{"formula": "monoclinic ZnCu₂GeTeS₃", "sg": "Cm", "case": "Ru-for-Cu substitution", "xc": "r²SCAN, against HSE06's band edges", "defect's donor level, below the conduction-band bottom [eV]": 0.45, "defect's acceptor level, above the valence-band top [eV]": 0.98, "defect's deepest level, from the nearer band edge [eV]": 0.45, "peak of the defect's emission [eV]": 0.48, "defect's classical barrier to capture [eV]": 0.30}
{"formula": "rhombohedral BaSbO₃", "sg": "R3̄", "xc": "DFT-r2SCAN", "volume [Å³ per atom]": 15}